{"formula": "AgReBr6", "sg": "R-3", "xc": "hybrid DFT (HSE06)", "calculated band gap in one spin channel [eV]": 1.87}